DFT results

Crystal, Space group, Method, Result
rhombohedral indium monotelluride (InTe), "R3m, No. 160", PBEsol+D3(BJ), "unit-cell volume (hexagonal axes, Z = 6) 401.1 Å³"
trigonal In4Ga2P5As, "P3m1, No. 156", r²SCAN, unit-cell volume 292.1 Å³; number of atoms in the cell 12
Li3In3W2O12, R3, r²SCAN, "unit-cell volume (hexagonal axes, Z = 3) 669.6 Å³"
monoclinic SrAuScTe3, "P21/m, No. 11", r²SCAN+rVV10, unit-cell volume (Z = 2) 345.5 Å³
monoclinic Ga3AlP2As2, "Pm, No. 6", optB88-vdW, unit-cell volume (8 atoms) 178.5 Å³
CdPbSi2O7, C2, GGA-PBE, unit-cell volume 287.6 Å³; number of atoms in the cell 22
hexagonal Ba2Zn2SiGe, "P-6m2, No. 187", r²SCAN+SOC, unit-cell volume (6 atoms) 163.5 Å³
monoclinic Cs2CaZn2Se4, "C2/m, No. 12", r²SCAN, unit-cell volume 538.3 Å³; number of formula units Z 2; volume per atom 29.91 Å³
orthorhombic LaAgZn2Si, "Imm2, No. 44", PET-OMAD-S (machine-learned potential), unit-cell volume (10 atoms) 188.5 Å³
spinel CdAl2O4, Fd-3m, HSE, unit-cell volume 589.1 Å³; number of atoms in the cell 56
orthorhombic GeSi2C2Sn, "Imm2, No. 44", r²SCAN, unit-cell volume 180.8 Å³; number of formula units Z 2
trigonal NbZr2N3, "P-3m1, No. 164", PET-OMAD-S (machine-learned potential), unit-cell volume 68.02 Å³; number of atoms in the cell 6
tetragonal LaPdAuGe2, "P4/nmm, No. 129", r²SCAN+SOC, unit-cell volume 201.0 Å³; number of atoms in the cell 10
tetragonal ThHg2Sn, "P4/mmm, No. 123", r²SCAN, unit-cell volume (Z = 1) 103.8 Å³
monoclinic SrAlSiN3, "P21, No. 4", r²SCAN, unit-cell volume 146.6 Å³; number of formula units Z 2
Sc3Rh2Pt, P4/mmm, PET-OMAD-S (machine-learned potential), unit-cell volume 99.07 Å³; number of atoms in the cell 6; volume per atom 16.51 Å³